Simulation summary

Calculations on GeSiO4 (Cmmm) (ε_biax = -1% in the (001) plane) with DFT (r2SCAN) yield a longest Ge bond length in the first coordination shell of 1.894 Å and an out-of-plane strain normal to (001) of 0.583 %.